* orthorhombic Ge₁₁S₁₄ (space group Amm2): r2SCAN+D4 density 3.32 g/cm³, energy above competing phases 31 meV/atom
* La2ZnN2 (space group I4/mmm): r2SCAN width of hyperbolic range 0.79 eV, mean interband ε2 from 800 to 2500 nm 16
* orthorhombic LaY₂Pd (space group Cmcm): r2SCAN log moment slope with log volume 1.13, hydrostatic bulk modulus 40.7 GPa
* orthorhombic Sc₂NiIn₂Sn₄ (space group Cmmm), (100) facet, 8.5 Å slab: HSE06 calculated band gap 0.00 eV
* orthorhombic Tm₃B₅O₁₂ (space group Pmna), Va_{B}, on the 8i (0.2, 0.47, 0.15) site: r2SCAN with HSE06 band edges zero phonon line (electron capture at charge -2) 4.54 eV, mean phonon energy (electron capture at charge -2) 72 meV, emission peak if radiative (electron capture at charge -2) 3.49 eV
* La5S6 (space group C2/m): r2SCAN+rVV10 colour CIELAB (L*) 39, colour CIELAB (a*) -12, colour CIELAB (b*) -7, colour CIELAB (C*) 14
* orthorhombic Y₆Ge₄SiTe (space group Cmcm): r2SCAN bulk modulus 76 GPa
* tetragonal TaP (tantalum monophosphide) (space group I4₁md), -2.4% uniaxial strain parallel to [001]: vdW-DF2 volume 16.8 Å³/atom
* monoclinic FrAgPS₃ (space group C2/m): r2SCAN+rVV10 formation energy -0.69 eV/atom
* ZnBeS2 (space group Pmn21), holes: r2SCAN with spin–orbit coupling Seebeck coefficient at 900 K (doping 1e+18 per cm³) 667 μV/K, Seebeck coefficient at 900 K (doping 1e+19 per cm³) 469 μV/K, Seebeck coefficient at 900 K (doping 1e+20 per cm³) 274 μV/K, Seebeck coefficient at 900 K (doping 1e+21 per cm³) 121 μV/K
* orthorhombic Pt₂ZrAl (space group Pnma): r2SCAN formation energy -1.14 eV/atom
* monoclinic Ag₂HgGeSe₂S₂ (space group C2), gap: HSE06, wavelength: 589, thickness: 500: HSE06 (with r2SCAN's spin-orbit coupling added) calculated band gap with spin-orbit coupling 1.06 eV, calculated excess of the least direct gap over the band gap with spin-orbit coupling 0.00 eV
* triclinic AgC₂N₂H₄S (space group P-1): r2SCAN and r2SCAN+rVV10 highest polar longitudinal frequency 3481 cm-1
* rhombohedral K₂Mn₃Cl₈ (space group R-3m): r2SCAN+U+rVV10 volume 26.7 Å³/atom
* Li2CaMgAl2N4 (space group P21/c): r2SCAN density 2.82 g/cm³, energy above competing phases 42 meV/atom, cohesive energy 4.47 eV/atom
* monoclinic C₆H₈CdN₆O₆ (space group P2₁/c): r2SCAN+rVV10 shifted to the HSE06 gap refractive index at long wavelengths 1.67, electronic permittivity 2.79, refractive index at 589 nm 1.69, birefringence at long wavelengths 0.310, birefringence at 589 nm 0.330, Abbe number 41